With r²SCAN+rVV10, we obtain for C₂H₆Te₂ (C2/c) a unit cell volume of 553.6 Å³ and a number of formula units Z of 4. Calculations on Sr₂Ta₂O₇ (Cmcm) with r2SCAN yield a unit cell volume of 616.4 Å³ and a number of atoms in the cell of 44. With PBEsol, we obtain for Mg₃N₂ (R3̄c) a unit cell volume (hexagonal axes) of 360.2 Å³ and a number of formula units Z of 6. With PBEsol, we obtain for YInN₂ (P4/mmm) a unit cell volume of 53.97 Å³ and a number of formula units Z of 1. With r2SCAN, we obtain for TlBaAg₂Te₄ (I4mm) a unit cell volume (16 atoms) of 501.4 Å³ and a volume per atom of 31.34 Å³. With r2SCAN, we obtain for RhAsS (Pmn2₁) a unit cell volume (6 atoms) of 101.0 Å³. Calculations on Ti₄RuPd (P4/mmm) with optPBE-vdW yield a unit cell volume (Z = 1) of 94.51 Å³. Calculations on VS₃ (P1̄) with r²SCAN+D3(BJ) yield a unit cell volume (8 atoms) of 141.2 Å³. Calculations on NiCu (Pm-3m) with PBEsol yield a unit cell volume (Z = 1) of 21.65 Å³ and a volume per atom of 10.83 Å³. Calculations on Pt2PbGa2 (P63/mmc) with HSE06 yield a unit cell volume of 193.3 Å³ and a number of formula units Z of 2. With r²SCAN+rVV10, we obtain for PbV₂O₆ (C2/m) a unit cell volume (Z = 4) of 493.2 Å³ and a volume per atom of 13.70 Å³. With r2SCAN, we obtain for CdZnNCl (Pmm2) a unit cell volume (Z = 1) of 74.80 Å³. With r2SCAN, we obtain for fcc Pt a unit cell volume of 61.21 Å³ and a number of atoms in the cell of 4. Calculations on Gd3GaO6 (R3) with PBEsol yield a unit cell volume (hexagonal axes, Z = 3) of 400.5 Å³. With PBEsol, we obtain for IrPtNi₂Al₄ (I4mm) a unit cell volume (16 atoms) of 207.0 Å³. Calculations on CaAgBi (P6₃mc) with LDA yield a unit cell volume of 149.1 Å³ and a number of formula units Z of 2. With vdW-DF-cx, we obtain for cubic SrTiO₃ a unit cell volume of 59.61 Å³ and a number of atoms in the cell of 5. With HSE06, we obtain for Cd₄SeSTe₂ (Aem2) a unit cell volume of 993.2 Å³ and a number of formula units Z of 4. With MACE-MPA-0 (machine-learned potential), we obtain for In₂GaAlAs₄ (R3m) a unit cell volume (hexagonal axes, 24 atoms) of 637.1 Å³. With HSE06, we obtain for Ta₂V₄O₉ (P3̄c1) a unit cell volume (Z = 2) of 333.6 Å³. Calculations on InGaP2 (P3m1) with PBEsol yield a unit cell volume of 90.78 Å³, a number of atoms in the cell of 4 and a volume per atom of 22.69 Å³. With r2SCAN, we obtain for Sr4TiO6 (I4/mmm) a unit cell volume of 332.9 Å³, a number of atoms in the cell of 22 and a volume per atom of 15.13 Å³. With GFN1-xTB (tight binding), we obtain for RePt9 (P-6m2) (remark: doubtful: it relaxed to a cell whose proportions differ from the given one's by over 8%) a unit cell volume (Z = 1) of 174.0 Å³. With r2SCAN, we obtain for KVO₂(SeO₄)·H₂O (P2₁/c) a unit cell volume (Z = 4) of 595.2 Å³.